Crystal, Space group, Theory, Unit cell volume (64 atoms) [Å³], Volume per atom [Å³]
HfTi3Pt6Ni6, "Fmm2, no. 42", DFT-r2SCAN, 871.0, 13.61